* AcFe2Cl8 (space group P-1): r2SCAN+U+rVV10 N_v at 300 K 5.1e+20 cm⁻³, energy offset ΔE to the next same-spin valence band 0.22 eV, magnitude of the VBM offset between spin channels 0.54 eV
* CaO8Ti2W(100) slab (space group C2/m), 3.5 Å film: optB86b-vdW calculated minimum direct energy gap 0.375 eV
* MgH4C4O6 (space group I222): r²SCAN wavenumber of the highest-lying longitudinal polar phonon 3570 cm^-1
* fluorite-type AuGa2: r²SCAN F_vib(50 K) 21 meV atom⁻¹, F_vib(100 K) 14 meV atom⁻¹, F_vib(200 K) -13 meV atom⁻¹, F_vib(298 K) -51 meV atom⁻¹, F_vib(600 K) -213 meV atom⁻¹, F_vib(1000 K) -488 meV atom⁻¹